Computed values

compound; symmetry; functional; result
BaZnGa3; I4mm; r2SCAN+SOC; "unit cell volume 220.9 Å³; number of formula units Z 2"
trigonal B8O3S6; P321, #150; r2SCAN+rVV10; unit cell volume (51 atoms) 720.6 Å³
monoclinic CaCu2Mg2; C2/m, #12; PBEsol; "unit cell volume 208.4 Å³; number of atoms in the cell 10"
trigonal Cu2F6Te; P-31m, #162; r2SCAN; unit cell volume (Z = 1) 120.8 Å³
rhombohedral B6CeCo6Ni6; R-3m, #166; r2SCAN; "unit cell volume (hexagonal axes) 560.9 Å³; number of formula units Z 3; volume per atom 9.840 Å³"
hexagonal CaMg3Nd5; P63/mcm, #193; r2SCAN; "unit cell volume 581.0 Å³; number of formula units Z 2"
rhombohedral BGaPSb; R3m, #160; rev-vdW-DF2; "cell volume (hexagonal axes) 224.3 Å³; number of atoms in the cell 12; volume per atom 18.69 Å³"
orthorhombic BaLu2O5Pd; Pnma, #62; r2SCAN; "cell volume V (Z = 4) 497.9 Å³; volume per atom 13.83 Å³"
orthorhombic B6N5P; Pmm2, #25; PBEsol; "unit cell volume 80.72 Å³; number of atoms in the cell 12; volume per atom 6.727 Å³"
rhombohedral Cu5Sn; R32, #155; PBEsol; "cell volume (hexagonal axes, Z = 3) 233.2 Å³; volume per atom 12.95 Å³"
Ba2FeVO6; Pmm2; PBEsol; "conventional cell volume 124.3 Å³; number of formula units Z 1"
monoclinic Fe3LiNa2O6; C2/m, #12; MACE-MPA-0 (machine-learned potential); unit cell volume (Z = 2) 258.5 Å³